First-principles data

Compound, Method, Remark, n at 1550 nm
amorphous Ge36As18Te46, r2SCAN with HSE06's shift, a learned potential made the glass, 4.497
"a-Te-Ge (33 at.% Ge, balance Te)", r2SCAN with HSE06's shift, a learned potential made the glass, 4.642
"a-Se-Ge-Te (28 at.% Ge and 22 at.% Te, balance Se)", r2SCAN with HSE06's shift, a learned potential made the glass, 2.887
"a-Se-Ge-Sb (22 at.% Ge and 12 at.% Sb, balance Se)", r2SCAN with HSE06's shift, a learned potential made the glass, 2.620
"a-S-Ge-Si (23 at.% Ge and 10 at.% Si, balance S)", r2SCAN with HSE06's shift, a learned potential made the glass, 1.979
"a-Se-Sb-In-Ge (12 at.% Sb, 9 at.% In and 8 at.% Ge, balance Se)", r2SCAN with HSE06's shift, a learned potential made the glass, 2.868
amorphous As48Ga8In7Se37, r2SCAN with HSE06's shift, a learned potential made the glass, 3.284
amorphous Si23Te77, r2SCAN with HSE06's shift, a learned potential made the glass, 3.307
"a-Te-As-In (28 at.% As and 19 at.% In, balance Te)", r2SCAN with HSE06's shift, a learned potential made the glass, 3.885